First-principles data

Crystal	Symmetry	Functional	Result
Sc2SbTe	No. 123	LDA	cell volume V 94.27 Å³; number of formula units Z 1
ordered Ge0.75Si0.25	No. 156	GGA-PBEsol	volume of the unit cell (12 atoms) 266.0 Å³
BaIrNiCu	No. 160	HSE	unit cell volume (hexagonal axes) 250.7 Å³; number of formula units Z 3
Ba10CuRu4O20	No. 87	r2SCAN+U	unit cell volume (70 atoms) 1084 Å³